- Bi$_{2}$Sr$_{2}$O$_{2}$Te$_{3}$ (C2/m), conduction electrons: HSE06 + spin-orbit coupling thermopower at 600 K for a doping level of 1e+18 cm⁻³ -670 μV K⁻¹, thermopower at 600 K for a doping level of 1e+19 cm⁻³ -474 μV K⁻¹, thermopower at 600 K for a doping level of 1e+20 cm⁻³ -284 μV K⁻¹, thermopower at 600 K for a doping level of 1e+21 cm⁻³ -116 μV K⁻¹
- SnSr$_{2}$, (001) surface slab, approximately 10 Å thick, with Ca on the outermost Sr sites: HISS theoretical lowest direct bandgap 0.636 eV
- VZnMg$_{6}$O$_{8}$ (P4/mmm): r2SCAN + spin-orbit coupling μ$_{orb}$ of V (spins ∥ c) -0.023 μ_B, orbital magnetic moment of vanadium with spins along the a axis -0.022 μ_B
- CaAu8Sb3 (P1): r2SCAN Ca 3d partial density of states at the Fermi level per eV per Ca atom 0.21, Au 5d partial density of states at the Fermi level per eV per Au atom 0.091, Sb 5s partial density of states at the Fermi level per eV per Sb atom 0.065, Sb 5p partial density of states at the Fermi level per eV per Sb atom 0.55
- ScSe (scandium monoselenide) (P-6m2): PBEsol K$_{0}$ 90 GPa
- SiO$_{2}$ (silicon(IV) oxide) (I-43m), (111) slab, top layer a half-occupied layer of O, then Si$_{2}$O, from the bulk band edges: r2SCAN surface electron affinity 3.05 eV; vs lab value: SiO2 (amorphous): surface electron affinity 0.9 eV (298 K)
- (112)-oriented NiZrEr surface (Pnma), NSP calculation: r2SCAN+rVV10 surface formation energy 1.77 J/m2
- stannite-type copper cadmium tin selenide: r2SCAN0 E$_{form}$ -0.57 eV per atom